Computed values

the sodium gallium iodide Na₄GaI₅ (C2/m) was studied in PET-MAD-S 1.6 (machine-learned potential), where its unit-cell volume (Z = 2) equals 672.9 Å³.
Within r2SCAN, magnesium dimolybdate (C2/c) is found to have a unit-cell volume of 827.6 Å³, a number of formula units Z of 4 and a volume per atom of 20.69 Å³.
Within r2SCAN+rVV10, TiVRe2 (Fm-3m) is found to have a unit cell volume of 227.5 Å³ and a number of formula units Z of 4.
the manganese ruthenium antimonide MnRu₂Sb (R3̄m) was studied in PBEsol, where its cell volume V (hexagonal axes) equals 175.6 Å³ and its number of atoms in the cell equals 12.
ZnPtO3 (R-3) was studied in r2SCAN+rVV10, where its cell volume (hexagonal axes) equals 321.9 Å³, its number of formula units Z equals 6 and its volume per atom equals 10.73 Å³.
Ca₂TiGeO₆ (I4/m) was studied in MACE-MPA-0 (machine-learned potential), where its unit-cell volume (20 atoms) equals 222.2 Å³ and its volume per atom equals 11.11 Å³.
Within r2SCAN+rVV10, the calcium iridium rhenium oxide CaIrReO₆ (P2₁) is found to have a conventional cell volume of 214.6 Å³ and a number of atoms in the cell of 18.
CrAs (Pnma) was studied in rev-vdW-DF2, where its cell volume equals 120.9 Å³, its number of formula units Z equals 4 and its volume per atom equals 15.11 Å³.
Ba₃SeO₆ (R3̄) was studied in PBEsol, where its unit cell volume (hexagonal axes) equals 465.9 Å³ and its number of formula units Z equals 3.
Within r2SCAN, FeRhGa2 (I4/mmm) is found to have a cell volume V (Z = 2) of 106.5 Å³ and a volume per atom of 13.31 Å³.
Within PBEsol, the Mn-Co-Ni compound MnCo₂Ni₁₂ (C2/m) is found to have a volume of the unit cell of 314.2 Å³ and a number of atoms in the cell of 30.
Within r2SCAN+rVV10, AgAsSe₃ (P1̄) is found to have a unit-cell volume (Z = 2) of 266.2 Å³.
PbSi₅C₃Ge₃ (P3m1) was studied in rSCAN, where its cell volume equals 192.2 Å³ and its number of atoms in the cell equals 12.
Within r2SCAN, cubic LaAlO3 (Pm-3m) is found to have a unit cell volume of 54.17 Å³ and a number of atoms in the cell of 5.
Within HSE06+D3(BJ), silicon(IV) selenide (I4̄2d) is found to have a unit cell volume of 288.9 Å³ and a number of formula units Z of 4.
C (Fmmm) was studied in LDA, where its cell volume equals 68.60 Å³ and its number of atoms in the cell equals 8.
Within PBEsol, the Co-Ir compound CoIr₃ (Pm3̄m) is found to have a volume of the unit cell of 52.57 Å³ and a number of atoms in the cell of 4.
Within r2SCAN, tetragonal TBCCO-2201 is found to have a cell volume (22 atoms) of 352.0 Å³.
Within r2SCAN, the calcium rhodium germanide CaRhGe (P4/nmm) is found to have a conventional cell volume of 121.1 Å³ and a number of formula units Z of 2.
Within PBEsol, the hafnium titanium nitride HfTiN₂ (P6₃/mmc) is found to have a unit cell volume (8 atoms) of 82.72 Å³.
Within r2SCAN, the V-Ru-Ni-Pt compound VRuNiPt (Pmmm) is found to have a cell volume of 52.04 Å³ and a number of formula units Z of 1.
the cadmium zinc oxide Cd₂Zn₅O₇ (R3m) was studied in r2SCAN+rVV10, where its volume of the unit cell (hexagonal axes) equals 537.8 Å³ and its number of atoms in the cell equals 42.
the lanthanum lead antimonide La₈Pb₅Sb (I4̄) was studied in r2SCAN+rVV10, where its volume of the unit cell (Z = 2) equals 950.6 Å³.
Ag3Au5Sn (Imm2) was studied in PET-OMAD-S (machine-learned potential), where its unit-cell volume (Z = 2) equals 314.4 Å³.
the Ir-Rh-In compound IrRhIn₂ (P4/mmm) was studied in r2SCAN+SOC, where its unit cell volume equals 66.47 Å³ and its number of formula units Z equals 1.
the lanthanum magnesium gallium germanide LaMg₂GaGe (I4mm) was studied in r2SCAN, where its unit cell volume (Z = 2) equals 225.8 Å³.
Cs₂Cd₂Te₂S (C2/m) was studied in r2SCAN+rVV10, where its cell volume equals 515.9 Å³ and its number of formula units Z equals 2.
Within r2SCAN, A15 Nb₃Pt is found to have a unit cell volume (Z = 2) of 138.2 Å³.
Within PET-OMat-S (machine-learned potential), the Mg-Ru-Sn compound MgRuSn₄ (I4/mcm) is found to have a unit cell volume (24 atoms) of 534.8 Å³.
the radium aluminum oxide RaAl₂O₄ (P6₃22) was studied in r2SCAN, where its volume of the unit cell (Z = 2) equals 216.3 Å³ and its volume per atom equals 15.45 Å³.
Within r2SCAN, manganese monogermanide (P6₃/mmc) is found to have a volume of the unit cell (Z = 2) of 65.16 Å³.
the indium aluminum bismuth arsenide In₂Al₂BiAs₃ (P3m1) was studied in optB86b-vdW, where its unit-cell volume equals 223.3 Å³ and its number of atoms in the cell equals 8.